DFT results

LAK predicts that CuAgHf$_4$ [P4/mmm] has a unit-cell volume (Z = 1) of 122.6 Å³.
DFT (r2SCAN) gives Hf3Ti2In3 [P63/mcm] a conventional cell volume of 332.2 Å³ and a number of atoms in the cell of 16.
hybrid DFT (HSE06) gives Ga$_2$Pd [Fm$\bar{3}$m] a cell volume V of 209.3 Å³, a number of formula units Z of 4 and a volume per atom of 17.44 Å³.
PBE0 predicts that columbite Nb$_2$MnO$_6$ has a cell volume (Z = 4) of 423.4 Å³.